According to HISS, AgIn2NiPd (P3m1, trigonal) has a unit cell volume of 90.28 Å³, a number of atoms in the cell of 5 and a volume per atom of 18.06 Å³. According to PET-OMat-S (machine-learned potential), Ga2ZnZr (P4/mmm, tetragonal) has a unit cell volume of 67.75 Å³ and a number of formula units Z of 1. According to DFT (r2SCAN), Ga2NbZn (I4/mmm, tetragonal) has a unit cell volume (Z = 2) of 124.5 Å³. According to LAK, GeTaTi2 (Fm-3m, cubic) has a unit cell volume of 266.0 Å³ and a number of atoms in the cell of 16.